DFT results

crystal, space group, functional, daylight through a 10 nm film [%], width of hyperbolic range [eV], mean interband ε2 from 800 to 2500 nm
Ca2Au2Zn intermetallic, "Immm, no. 71", r²SCAN, 47, 0.00, 40
strontium silver indium selenide SrAg2InSe4, "I-42m, no. 121", r2SCAN+rVV10, 62, 0.59, 1.3